Computed values

r²SCAN predicts that Ba2Ca3Al5Sn [P-6m2] has an interband ε2 averaged over 800–2500 nm of 32.

r2SCAN+U gives Ag3NpI2Br6 [C2/m] a DOS at EF of 0.48 per eV per atom.